| compound | symmetry | theory | remark | result |
|---|---|---|---|---|
| ULi2Cs3Cl9 | #164 | HSE | - | highest U on-site moment magnitude within atom-centered spheres 1.87 Bohr magnetons |
| CuMgCl4 | P21/c | HSE | - | highest Cu on-site moment magnitude within atom-centered spheres 0.67 Bohr magnetons |
| YSm2CeN4 | #10 | HSE | 4f moments left out | highest Ce on-site moment magnitude within atom-centered spheres 0.74 Bohr magnetons |
| Ag6IF12 | #148 | HSE | - | highest Ag on-site moment magnitude within atom-centered spheres 0.11 Bohr magnetons |
| RhNaKF6 | #149 | HSE | - | highest Rh on-site moment magnitude within atom-centered spheres 0.64 Bohr magnetons |
| MnPb2O2Cl2 | #12 | HSE | - | highest Mn on-site moment magnitude within atom-centered spheres 4.06 Bohr magnetons |
| SrTi3B4O12 | #5 | HSE | - | highest Ti on-site moment magnitude within atom-centered spheres 0.68 Bohr magnetons |
| Ba2KF6 | #71 | HSE | - | highest F on-site moment magnitude within atom-centered spheres 0.31 Bohr magnetons |
| BaMoF5 | P212121 | HSE | - | highest Mo on-site moment magnitude within atom-centered spheres 1.70 Bohr magnetons |
| V(SO4)2 (vanadium(IV) sulfate) | #1 | HSE | - | highest V on-site moment magnitude within atom-centered spheres 0.82 Bohr magnetons |
| NiMg14SrO16 | #123 | HSE | - | highest Ni on-site moment magnitude within atom-centered spheres 1.70 Bohr magnetons |
| TlFeOsO6 | P312 | HSE | - | highest Fe on-site moment magnitude within atom-centered spheres 3.99 Bohr magnetons; highest Os on-site moment magnitude within atom-centered spheres 0.90 Bohr magnetons |